r2SCAN run on Zr2InN in R-3m finished: energy above hull = 37 meV/atom, cohesive energy = 5.83 eV/atom, states at Fermi level = 0.42 per eV per atom, unenhanced Sommerfeld coefficient = 3.92 mJ/(mol K²), density = 7.39 g/cm³; vs lab value: Zr2InN (hexagonal, P63/mmc): density 7.53 g/cm³ (X-ray density)